We ran r2SCAN on ZnSiP (space group C2/m, No. 12) and found that its conventional cell volume (Z = 4) is 227.6 Å³ and its volume per atom is 18.97 Å³. When TiCoAl5 (space group P4/mmm) is calculated with r2SCAN, the conventional cell volume (Z = 1) is 105.2 Å³.